Computed values

Within rVV10, HfTaNbWC₄ in Cm, #8 (remark: doubtful: it includes the strain energy of another functional's geometry) is found to have a formation energy referenced to the Cm phases of HfNb₂WC₄ and HfTa₂WC₄ of -1.535 meV/atom.